EuGa2Se4 [Fddd, No. 70] was studied in B3LYP, where its computed energy band gap equals 2.6 eV.
Within r2SCAN+D3(BJ), BaSiF6 (barium fluosilicate) [Fm-3m, No. 225] (+1.5% biaxial strain in the (001) plane) (remark: without LO-TO splitting) is found to have a top zone-centre optical mode of 711 1/cm.
SrPtNpO6 [P-31c, No. 163] was studied in DFT-r2SCAN, where its minimum Pt–O interatomic distance equals 2.02 Å, its minimum Np–O interatomic distance equals 2.08 Å and its minimum Sr–O interatomic distance equals 2.51 Å.
WPt5 [P-62m, No. 189] (at 4.5 GPa) was studied in DFT (LDA), where its density of states within about 0.2 eV of the Fermi energy equals 1.039 states/eV per atom.
Ti6PtIn [Pm-3] was studied in DFT-r2SCAN, where its atomic volume equals 17 A^3/atom.
Within DFT-r2SCAN, HoMn12 [I-4m2, No. 119] is found to have a mean Bader charge on holmium atoms of 1.54 e and a mean Bader charge on manganese atoms of -0.13 e.
Zn15Hf16GeO48 [R3, No. 146] was studied in DFT-r2SCAN, where its formation energy equals -2.8 eV per atom.
Within r2SCAN+rVV10, Y2C(0001) [R-3m]/Ga2O3(0001) [R-3c], lattice match 2 (remark: this method failed a lab check: work of separation) is found to have a separation work of 2.34 J m-2.
C12H16Cu2N8 [Fdd2] was studied in r2SCAN+rVV10, where its formation energy equals 0.0 eV per atom.
ZrW2Si2 [P4/mbm, No. 127] (on the lattice of ZrTa2Si2) was studied in WC, where its computed energy band gap equals 0.0 eV.
La2Pd3ZnGa4 [P-4m2, No. 115] was studied in DFT-r2SCAN, where its R at λ = 450 nm equals 50 %, its R at λ = 550 nm equals 57 %, its R at λ = 633 nm equals 65 % and its R at λ = 650 nm equals 64 %.
Zn7In [Fm-3m, No. 225] was studied in DFT-r2SCAN, where its small-sphere absorption in water over the 400–700 nm range equals 6.6 μm²/μm³ and its small-sphere absorption in water over the 700–1350 nm range equals 0.22 μm²/μm³.
clinopyroxene CaMgGe2O6 was studied in DFT-r2SCAN, where its Ge rms displacement from equilibrium along a, ⟨u_a²⟩^(1/2), at 298 K equals 0.062 Å, its b-axis RMS displacement of Ge at 298 K equals 0.068 Å, its rms thermal displacement of Ge atoms parallel to c at 298 K equals 0.066 Å, its O rms displacement from equilibrium along a, ⟨u_a²⟩^(1/2), at 298 K equals 0.081 Å, its b-axis RMS displacement of O at 298 K equals 0.087 Å and its rms thermal displacement of O atoms parallel to c at 298 K equals 0.083 Å.
Within DFT-r2SCAN, Au2Ge2Bi [I4/mmm, No. 139] is found to have a size of the Bi NMR quadrupolar coupling C_Q of 259 MHz and a Bi NQR frequency ν_NQR (highest line) of 43.2 MHz.
Fe3CoNi [Cmcm] was studied in DFT-PBEsol, where its mass density equals 8.671 g/cm^3, its average distance from each atom to its closest neighbor equals 2.397 Å, its lattice parameter a equals 3.892 Å, its b equals 19.21 Å, its unit cell dimension c equals 2.921 Å and its average distance d_avg from Co to the 8 nearest atoms equals 2.411 Å.
NdTe(100) [Fm-3m]/B6P(10-11) [R-3m] was studied in r2SCAN+rVV10, where its shortest film–substrate distance equals 2.75 Å and its interfacial dipole equals -1.75 eV.
Within DFT-HSE06, CoBr2·4H2O [P21/c, No. 14] is found to have a max. abs. magnetic moment per Co atom (within atomic spheres) of 2.62 Bohr magnetons.
Ba4MgCd [P4/mmm, No. 123] was studied in DFT-PBEsol, where its formation energy equals -0.1 eV per atom.
Within DFT-r2SCAN, CaYAgIn [F-43m, No. 216] is found to have a R at λ = 450 nm of 46 %, a R at λ = 550 nm of 43 %, a R at λ = 633 nm of 46 % and a R at λ = 650 nm of 45 %.
Holes in BaIn2(P2O7)2 [C2/c] was studied in HSE06 + SOC (remark: The holes are so heavy that they may hop rather than move in bands, which the calculation assumes), where its Seebeck coefficient at 900 K and a carrier concentration of 1e+18 cm⁻³ equals 790 μV K⁻¹, its Seebeck coefficient at 900 K and a carrier concentration of 1e+19 cm⁻³ equals 592 μV K⁻¹, its Seebeck coefficient at 900 K and a carrier concentration of 1e+20 cm⁻³ equals 393 μV K⁻¹ and its Seebeck coefficient at 900 K and a carrier concentration of 1e+21 cm⁻³ equals 193 μV K⁻¹.
Within HISS, Nb3B4 [Immm, No. 71] (-2.4% biaxial strain in the (100) plane) is found to have a computed energy band gap of 0.0 eV. As measured, unstrained Nb3B4 (Immm) has a band gap of 0 eV (metallic, no gap).
BaCuTiS3 [Cmcm, No. 63] was studied in r2SCAN + SOC, where its spin magnetization μ₀M equals 0.09 T.
Within DFT-r2SCAN, Sr2SnO(PO4)2 [C2/c] is found to have an elastic stiffness C11 of 177 GPa, an elastic stiffness C12 of 61.7 GPa, an elastic stiffness C13 of 75.5 GPa, an elastic stiffness C22 of 234 GPa, an elastic stiffness C23 of 67.9 GPa and an elastic stiffness C33 of 142 GPa.
Within r2SCAN+rVV10 with HSE06 band edges, P-3m1 HfTe2(0001) on P63/m Si3N4(0001) (remark: this method failed a lab check: a barrier's change between two metals on one substrate) is found to have a Schottky barrier Φ_n of 4.98 eV and a Schottky barrier Φ_p of 0.81 eV.
Within DFT-r2SCAN, Dy5Ge3C [P63/mcm, No. 193] is found to have a mean imaginary part of the interband dielectric function from 800 to 2500 nm of 22.
Sc3IrGa2Al3 [P-62m, No. 189] was studied in DFT-r2SCAN, where its R at λ = 450 nm equals 48 %, its R at λ = 550 nm equals 56 %, its R at λ = 633 nm equals 53 % and its R at λ = 650 nm equals 51 %.
Within MACE-MPA-0 (machine-learned potential), WRu2Cu [Fm-3m, No. 225] is found to have a minimum optical phonon frequency ω_min at the Γ point (imaginary modes negative) of 130.2 1/cm.
Within r2SCAN+rVV10, the RuAl(110)–Al2O3(01−12) (corundum structure) interface (remark: this method failed a lab check: a work of adhesion's change between two substrates) is found to have an ideal work of separation (W_sep) of 1.35 J m-2, a work of adhesion (lesser of the work of separation and twice the metal surface energy) of 1.35 J m-2 and a wetting angle θ of 120 degrees.
AgOsCl5 [C2/c, No. 15] was studied in r2SCAN+rVV10, where its magnetic moment per atom equals 0.0 μB/atom.
Within DFT-r2SCAN, FeCo3Ni4 [I4/mmm, No. 139] is found to have a magnetic moment per atom of 1.4 μB/atom.
CsPrZnTe3 [Cmcm, No. 63] (at 300 K) was studied in r2SCAN+rVV10, where its median phonon mean free path for heat conduction equals 12 nm, its median group velocity v_g of the heat carriers equals 1.3 km/s and its median lifetime of the phonons responsible for heat conduction equals 9.3 ps.
Ni3Pd3Cd2 [P-6m2, No. 187] (1 + 1 superlattice) was studied in DFT-HSE06, where its atomic volume equals 15 A^3/atom.